DFT results

orthorhombic Sc₃Ni₄As₄ (Immm) was studied in r²SCAN, where its density of states at the Fermi level equals 0.36 per eV per atom.
monoclinic Li₄FeO(PO₄)₂ (C2/m) was studied in r2SCAN+U, where its density of states at the Fermi level equals 0.11 per eV per atom.
Sc9Al3O2 (P-3m1) was studied in r²SCAN, where its density of states at the Fermi level equals 0.62 per eV per atom.
Within r²SCAN, tetragonal ZrPd₆Sb (P4/mmm) is found to have a density of states at the Fermi level of 0.49 per eV per atom.
tetragonal Y₂HfAg (P4/mmm) was studied in r²SCAN, where its density of states at the Fermi level equals 0.91 per eV per atom.
tetragonal LaFeRhP₂ (I4̄m2) was studied in r²SCAN, where its density of states at the Fermi level equals 0.72 per eV per atom.
CsCeCoS3 (Cmcm) was studied in r2SCAN+rVV10, where its density of states at the Fermi level equals 0.36 per eV per atom.
Sc2AsSe (R-3m) was studied in r²SCAN, where its density of states at the Fermi level equals 0.42 per eV per atom.